DFT results

r²SCAN gives HfTa2W4 in P1, #1 a cell volume V (77 atoms) of 1351 Å³ and a volume per atom of 17.54 Å³.
PET-MAD-S 1.6 (machine-learned potential) predicts that ordered MgSe0.25Te0.75 in R3m, #160 has a volume of the conventional unit cell (hexagonal axes) of 762.1 Å³, a number of atoms in the cell of 24 and a volume per atom of 31.76 Å³.
HSE06 gives PbSn3Te4 in Cmmm, #65 a volume of the conventional unit cell of 523.3 Å³ and a number of formula units Z of 2.
r²SCAN gives YZrN in P-6m2, #187 a unit cell volume (Z = 2) of 108.6 Å³ and a volume per atom of 18.10 Å³.
r2SCAN+rVV10 predicts that Ga4GeSb2Se in I-42m, #121 has a cell volume V (Z = 2) of 415.7 Å³.
HSE06 predicts that RuRhNi2Cu8 in I4/mmm (remark: doubtful) has a conventional cell volume (Z = 2) of 293.6 Å³.
r²SCAN predicts that Pd4Cu2B in C2/m, #12 has a unit cell volume (Z = 2) of 185.4 Å³ and a volume per atom of 13.24 Å³.
r²SCAN gives TaNb4Fe4Ge4 in I4/m, #87 a unit cell volume (Z = 2) of 392.6 Å³ and a volume per atom of 15.10 Å³.
PBEsol predicts that PtNiSi2 in Pmn21, #31 has a volume of the unit cell of 107.5 Å³ and a number of formula units Z of 2.
r2SCAN+rVV10 predicts that Ag2CdGeTeS3 in Cm, #8 has a unit cell volume of 390.7 Å³ and a number of formula units Z of 2.
r²SCAN gives MnAl2 in P4/mmm a conventional cell volume of 45.78 Å³ and a number of atoms in the cell of 3.
PBE predicts that CdZnSe2 in R3m, #160 has a conventional cell volume (hexagonal axes) of 319.5 Å³ and a number of formula units Z of 3.